With DFT (PBE), we obtain for LiBiF6 (R-3) a volume of the conventional unit cell (hexagonal axes) of 366.2 Å³ and a number of formula units Z of 3.